According to PBEsol, Sc2InGaO6 [R3] has a unit cell volume (hexagonal axes) of 341.4 Å³, a number of formula units Z of 3 and a volume per atom of 11.38 Å³.
At the PBEsol level, orthorhombic cadmium tin sulfide (Cd₄Sn₃S₇) [No. 44] shows a unit cell volume (Z = 2) of 598.3 Å³.
According to r2SCANh, triclinic molybdenum rhodium silicide (Mo₁₁RhSi₂₄) [No. 1] has a unit cell volume (36 atoms) of 475.6 Å³.
At the PBE+U level, orthorhombic MgNiB₃O₇ [No. 67] shows a unit cell volume (48 atoms) of 409.0 Å³ and a volume per atom of 8.520 Å³.
According to r2SCAN, tetragonal MgAg₂Zn intermetallic [No. 119] has a unit cell volume of 133.0 Å³, a number of formula units Z of 2 and a volume per atom of 16.63 Å³.
At the r2SCAN level, CdTe [P63/mmc] shows a unit cell volume of 114.3 Å³, a number of formula units Z of 2 and a volume per atom of 28.59 Å³.
At the r2SCAN level, monoclinic Bi₃Sb₂S₂ [No. 12] shows a unit cell volume of 431.0 Å³ and a number of formula units Z of 2.
At the HSE06 level, orthorhombic Zr₄RuCu intermetallic [No. 65] shows a unit cell volume (Z = 2) of 229.3 Å³ and a volume per atom of 19.11 Å³.